DFT results

Compound & Space group & Functional & Remark & Result \\
\hline
TlCr2Cl6 & P21/m & r2SCAN+U+rVV10 & - & formation energy -1.31 eV per atom \\
B2 ErMg(100) on tetragonal NbAs(001) & - & r2SCAN+rVV10 & - & shortest distance across 2.98 Å \\
S2 Se4 W3 & P-6m2, No. 187 & r2SCAN & signs depend on the cell's orientation & second-harmonic coefficient (d22) -5.58 pm/V \\
Ag2 Te3 Zr1 & C2/m, No. 12 & r2SCAN+rVV10 & - & field gradient Vzz (Zr) -5.16 ×10²¹ V/m²; field gradient's asymmetry (Zr) 0.23; quadrupole coupling size (Zr) 21.9 MHz; highest NQR line (Zr) 6.51 MHz \\